We ran r²SCAN+rVV10 on NiAs-type BeSe and found that its total magnetic moment is 0.00 μB per formula unit.

We ran HSE06 on Co4FeRu3 (Im-3m) (remark: another spin order may be lower) and found that its magnetic moment is 17.93 μB per formula unit.